Calculated properties

formula; space group; method; remark; result
LaYO₃; P2/m; SevenNet-l3i5 (machine-learned potential); -; "volume of the conventional unit cell 153.4 Å³; number of formula units Z 2; volume per atom 15.34 Å³"
Mg₂ScVO₆; R3; SevenNet-l3i5 (machine-learned potential); -; volume of the conventional unit cell (hexagonal axes, 30 atoms) 324.5 Å³
CaTlO₆Br; P312; PBEsol; -; "volume of the conventional unit cell (Z = 1) 120.5 Å³; volume per atom 13.39 Å³"
K₂Co₂PtO₆; C2/m; r2SCAN+U; -; "volume of the conventional unit cell 274.1 Å³; number of atoms in the cell 22"
LaGeTaO₆; P3̄1c; MACE-MPA-0 (machine-learned potential); -; "volume of the conventional unit cell 242.9 Å³; number of formula units Z 2"
PbPo; F4̄3m; r2SCAN; -; "volume of the conventional unit cell 408.7 Å³; number of atoms in the cell 8"
Co₃AgC; Pm3̄m; r2SCAN; doubtful; "volume of the conventional unit cell 56.56 Å³; number of atoms in the cell 5"
BaSnO₂; Pmmn; HSE06; -; "volume of the conventional unit cell 197.6 Å³; number of formula units Z 2"
NaTaWN4; C2221; r2SCAN; -; "volume of the conventional unit cell 497.0 Å³; number of atoms in the cell 28"
SnSi₄C₃Ge₂; R3m; PBE; -; volume of the conventional unit cell (hexagonal axes, Z = 3) 471.8 Å³
Al₃GaSe₂S₂; Pm; r2SCAN+D3(BJ); -; "volume of the conventional unit cell 186.6 Å³; number of atoms in the cell 8"
SnGeSiTe₆; Cc; r2SCAN; -; "volume of the conventional unit cell 1240 Å³; number of formula units Z 4"
TbSn3Bi5; P3m1; r2SCAN+rVV10; -; "volume of the conventional unit cell 623.3 Å³; number of atoms in the cell 18"
HfCuP; P6̄m2; HSE06; -; "volume of the conventional unit cell 44.44 Å³; number of atoms in the cell 3; volume per atom 14.81 Å³"
rock salt CaO; -; revPBE; -; volume of the conventional unit cell (8 atoms) 115.8 Å³
Cs₂GeCl₆; Fm3̄m; LDA; -; volume of the conventional unit cell (Z = 4) 923.3 Å³
Cu₂Al; Fm3̄m; HSE06; -; volume of the conventional unit cell (12 atoms) 185.0 Å³
TlAg3Mg8Ga4Se16; Imm2; HSEsol; -; "volume of the conventional unit cell 1640 Å³; number of atoms in the cell 64"
Rb₂Hg₃Pb₂S₈; P1̄; PET-MAD-S 1.6 (machine-learned potential); -; volume of the conventional unit cell (Z = 1) 449.2 Å³
CrNb₃Se₆; P6₃22; r2SCAN; -; "volume of the conventional unit cell (Z = 2) 406.4 Å³; volume per atom 20.32 Å³"
Cu₄In₄Se₅S₃; Imm2; r2SCAN; -; "volume of the conventional unit cell 744.6 Å³; number of atoms in the cell 32; volume per atom 23.27 Å³"
Ti₂PdZn; P4/mmm; PBEsol; -; volume of the conventional unit cell (Z = 1) 60.45 Å³
Mg₂ZnCdIn₂; P4̄m2; PET-OMat-S (machine-learned potential); -; "volume of the conventional unit cell 145.0 Å³; number of formula units Z 1; volume per atom 24.16 Å³"
BaMgAu₂Ga; I4̄m2; AM05; -; "volume of the conventional unit cell 233.8 Å³; number of atoms in the cell 10"
Zr3N4; R-3m; r2SCAN; -; volume of the conventional unit cell (hexagonal axes, 21 atoms) 258.8 Å³
Zn₃Hg₂STe₄; R3m; Stillinger-Weber (force field); -; "volume of the conventional unit cell (hexagonal axes) 848.4 Å³; number of atoms in the cell 30; volume per atom 28.28 Å³"
D03 Fe₃Si; -; PBEsol; -; volume of the conventional unit cell (Z = 4) 171.6 Å³
Sn6PbGeSi4; C222; LDA; -; volume of the conventional unit cell (24 atoms) 683.5 Å³
LaTiO; P4/nmm; HSE06; -; "volume of the conventional unit cell 107.2 Å³; number of atoms in the cell 6; volume per atom 17.86 Å³"
Ca₁₅OsO₁₆; Cmcm; r2SCAN; -; "volume of the conventional unit cell 1714 Å³; number of atoms in the cell 128; volume per atom 13.39 Å³"
rhombohedral BiFeO₃; R3c; r2SCAN+U+rVV10; -; "volume of the conventional unit cell (hexagonal axes) 369.9 Å³; number of atoms in the cell 30"
BaY₂Si₆; R3̄m; r2SCAN-L; -; "volume of the conventional unit cell (hexagonal axes) 564.6 Å³; number of formula units Z 3"